Computed values

PbGe₃ (#156)
functional: PBE+D3(BJ)
unit cell volume: 110.3 Å³
number of formula units Z: 1

silicon diselenide (SiSe₂) (#72)
functional: PET-OMAD-S+D3(BJ) (machine-learned potential)
unit cell volume: 295.8 Å³
number of atoms in the cell: 12
volume per atom: 24.65 Å³

Ba₂HfO₄ (#139)
functional: GGA-PBEsol
unit cell volume (Z = 2): 230.8 Å³

V₈Ga (#69)
functional: r²SCAN
unit cell volume (36 atoms): 490.3 Å³
volume per atom: 13.62 Å³

HfZrMoSi₂ (#65)
functional: r2SCAN+SOC
unit cell volume: 336.9 Å³
number of formula units Z: 4

Nd₅Sb₃ (#193)
functional: r2SCAN+rVV10
unit cell volume: 485.1 Å³
number of atoms in the cell: 16
volume per atom: 30.32 Å³

PtSbTe (P213)
functional: r²SCAN
unit cell volume: 287.9 Å³
number of atoms in the cell: 12

Ti3Nb3Pt2 (R32)
functional: PET-OMat-S (machine-learned potential)
unit cell volume (hexagonal axes, 24 atoms): 402.3 Å³
volume per atom: 16.76 Å³

KNaHgF₆ (#149)
functional: GGA-PBEsol
unit cell volume: 162.6 Å³
number of formula units Z: 1
volume per atom: 18.07 Å³

Hg₂AsCl (#156)
functional: GGA-PBEsol
unit cell volume (Z = 1): 104.5 Å³

CaPd₂As₂ (#139)
functional: r²SCAN
unit cell volume: 189.6 Å³
number of formula units Z: 2
volume per atom: 18.96 Å³

Y₂Tc₂O₇ (#227)
functional: HSE
unit cell volume (Z = 8): 1058 Å³

Co3B (Pnma)
functional: r²SCAN
unit cell volume (16 atoms): 147.8 Å³
volume per atom: 9.240 Å³

Ni₂GaAl (#123)
functional: vdW-DF-cx
unit cell volume (4 atoms): 47.48 Å³
volume per atom: 11.87 Å³

Rb₄Li₂BiSb (#38)
functional: PET-OMat-S (machine-learned potential)
unit cell volume (16 atoms): 664.5 Å³
volume per atom: 41.53 Å³

VSn₂ (#70)
functional: PET-OMAD-S (machine-learned potential)
unit cell volume: 941.0 Å³
number of formula units Z: 16

HgMnWO6 (P312)
functional: r2SCAN+U
unit cell volume: 109.4 Å³
number of formula units Z: 1

Zr2FeH5 (I4cm)
functional: r²SCAN
unit cell volume (Z = 4): 270.7 Å³

rocksalt lead polonide
functional: r2SCAN+rVV10
unit cell volume: 290.6 Å³
number of formula units Z: 4

LiZnBiF6 (P3)
functional: SevenNet-0 (machine-learned potential)
unit cell volume (Z = 1): 110.0 Å³

C₁₆H₁₄BrNO₂ (#4)
functional: r2SCAN+rVV10
unit cell volume (68 atoms): 686.8 Å³

MgZrN₂ (#166)
functional: GGA-PBE
unit cell volume (hexagonal axes, Z = 3): 139.1 Å³

NbCo₂Al₃ (#123)
functional: r²SCAN
unit cell volume (Z = 1): 78.78 Å³

RbLu₂F₇ (#65)
functional: r²SCAN
unit cell volume (Z = 2): 327.0 Å³

Y₄OTe₅ (#12)
functional: GGA-PBEsol
unit cell volume: 704.7 Å³
number of atoms in the cell: 20

Zr₂SBr₂ (#166)
functional: r2SCAN+D3
unit cell volume (hexagonal axes): 345.5 Å³
number of formula units Z: 3
volume per atom: 23.03 Å³

AgCu2 (P-3m1)
functional: EAM (force field)
unit cell volume (Z = 1): 41.49 Å³

zinc tin phosphide (ZnSnP₂) (#43)
functional: rev-vdW-DF2
unit cell volume (Z = 8): 749.7 Å³

BaSrZr₂O₆ (#25)
functional: vdW-DF-cx
remark: doubtful
unit cell volume (10 atoms): 145.0 Å³

Ti₂CoNiSi₂ (#160)
functional: HISS
unit cell volume (hexagonal axes, Z = 3): 254.9 Å³

Zr3TiRh2 (Fmm2)
functional: r²SCAN
unit cell volume: 459.6 Å³
number of formula units Z: 4
volume per atom: 19.15 Å³

AgPdSe₄ (#13)
functional: r²SCAN
unit cell volume (12 atoms): 270.6 Å³